Computed values

We ran r²SCAN on NbTaHfC3 (P3m1, No. 156) (+2.4% biaxial strain in the (11-20) plane) and found that its perpendicular strain ε⊥ along the (11-20) normal is -1.257 %.
We ran r²SCAN on AlPt3Sr2Si4 (P-4m2, No. 115) and found that its absorption cross section per unit volume of a small sphere in water from 400 to 700 nm is 24 μm²/μm³ and its absorption cross section per unit volume of a small sphere in water from 700 to 1350 nm is 6.4 μm²/μm³.
In experiments on LaNiO3 (rhombohedral, R-3c), the density is 7.219 g/cm³. When LaNiO3 (Pnma) is calculated with r²SCAN+U, the theoretical density is 7.16 g/cm³.
We ran r²SCAN on Hf2Mg2SbAs (Cmcm, No. 63) (+1% biaxial strain in the (001) plane, other dimensions held) and found that its near-Fermi-level density of states (DOS, window half-width ≈ 0.4 eV) is 0.405 states/eV per atom, its ΔE vs. the undeformed cell is 2.832 meV/atom and its average in-plane stress (tensile positive) is 2.042 GPa.